Crystal	Symmetry	Theory	Result
Cs2MnVBr6	Fm-3m	DFT (PBE)	volume of the unit cell (Z = 4) 1257 Å³; volume per atom 31.42 Å³
ZnCrF4	P-1	r²SCAN+U	cell volume V (Z = 13) 957.1 Å³
Mn2CoInN	P4/mmm	DFT (PBEsol)	unit cell volume (5 atoms) 56.06 Å³
LiNi5	Cmmm	r2SCAN meta-GGA	unit cell volume 126.6 Å³; number of formula units Z 2
Nb3Si	Pmmn	PET-MAD-S 1.6 (machine-learned potential)	volume of the conventional unit cell (8 atoms) 135.9 Å³; volume per atom 16.98 Å³
Ba2IrScO6	I4/mmm	MACE-MPA-0 (machine-learned potential)	cell volume (Z = 2) 279.3 Å³
CsPbVSe4	Pnma	r²SCAN+rVV10	unit cell volume (28 atoms) 894.9 Å³; volume per atom 31.96 Å³
MoNi2Al	P4/mmm	r2SCAN meta-GGA	unit-cell volume 49.06 Å³; number of formula units Z 1; volume per atom 12.27 Å³
TiPdZn2	F-43m	DFT (PBEsol)	unit cell volume (16 atoms) 227.8 Å³; volume per atom 14.24 Å³
BeTe	P63mc	r²SCAN+rVV10	unit cell volume 180.0 Å³; number of atoms in the cell 8
K7Na3Cl10	R-3m	r2SCAN meta-GGA	volume of the unit cell (hexagonal axes) 1695 Å³; number of formula units Z 3
Hg2Be2SeTe3	P3m1	PET-OMat-S (machine-learned potential)	volume of the unit cell 223.9 Å³; number of formula units Z 1; volume per atom 27.99 Å³
ZnHg4SeTe4	Imm2	r2SCAN meta-GGA	cell volume 658.3 Å³; number of formula units Z 2
YAgSSe	Cmm2	r2SCAN meta-GGA	unit cell volume (16 atoms) 371.1 Å³
BeZn2Se3	I-4m2	PET-OMAD-S (machine-learned potential)	cell volume V 245.5 Å³; number of formula units Z 2
rutile-type VF2	-	SevenNet-l3i5 (machine-learned potential)	volume of the unit cell (Z = 2) 79.46 Å³